RPA@r2SCAN predicts that CuPdPtHf (I-4m2) has an E_f of -0.8 eV/atom.
rVV10 gives laitakarite (Bi4Se3) (R-3m) an E_f of -0.3 eV/atom.
r2SCAN+rVV10 gives In4Zn3Cd (I4/mmm) an E_f of 0.1 eV/atom.
r2SCAN+rVV10 gives MgIrAs2Se6 (P21) an E_f of -0.5 eV/atom.
r2SCAN+U gives UScF6 (Fm-3m) an E_f of -4.1 eV/atom.
r2SCAN meta-GGA gives La2Pd6In (P-3m1) an E_f of -0.8 eV/atom.
DFT-LDA predicts that InSnCu2 (P-3m1) (P-3m1 order with 25% unlike pairs) has an E_f of 0.0 eV/atom.
r2SCAN meta-GGA gives Pt8MgCa3 (R3m) an E_f of -0.9 eV/atom.